Calculated properties

[r2SCAN+U with independent particles and G0W0's gap] triclinic Fe₂Pt₂O₇ (P-1, no. 2), gap: G0W0, wavelength: 589, thickness: 500: spread in the absorption edge across light polarizations = 0.15 eV, α(589 nm) = 0.16 per μm, maximum theoretical power conversion efficiency (PCE) of a solar absorber layer 500 nm thick = 15.8 %, electronic contribution to the relative permittivity at the independent-particle level = 7.28